{"formula": "Ru3RhSb9Te3", "sg": "R3, rhombohedral", "xc": "r2SCAN", "unit-cell volume (hexagonal axes, Z = 3) [Å³]": 1219}
{"formula": "ScGaTa2O8", "sg": "Cm, monoclinic", "xc": "HSE06", "unit-cell volume [Å³]": 313.8, "number of formula units Z": 2}